palladium(IV) oxide (space group Pnnm)
functional: HSE06
computed energy band gap: 1.40 eV